Computed values

orthorhombic B3FeNb (Cmcm, orthorhombic) / r2SCAN meta-GGA / D(E_F) 0.30 per eV per atom
Sr3P14 (P21/c), at 300 K / r2SCAN meta-GGA / intragranular κ_lat along the a axis (grain size 100 nm) 0.64 W m⁻¹ K⁻¹ / single-grain lattice thermal conductivity κ_l (b axis, 100 nm grain) 0.41 W m⁻¹ K⁻¹ / intragranular κ_lat along the c axis (grain size 100 nm) 0.50 W m⁻¹ K⁻¹
cubic Fe4LaO12Sr3 (Im-3m, cubic) / r2SCAN+U / strontium electric field gradient (V_zz) -1.22 ×10²¹ V/m² / EFG asymmetry parameter η at the Sr site 0.00 / absolute value of eQV_zz/h at the strontium nucleus 9.00 MHz / highest nuclear quadrupole resonance frequency of strontium 1.50 MHz / lanthanum electric field gradient (V_zz) 0.00 ×10²¹ V/m² / iron electric field gradient (V_zz) -0.57 ×10²¹ V/m²
trigonal Al2Ge2Sr (P-3m1, trigonal) / r2SCAN meta-GGA / imaginary part of the interband dielectric function at 3 eV 26 / imaginary part of the interband dielectric function at 5 eV 14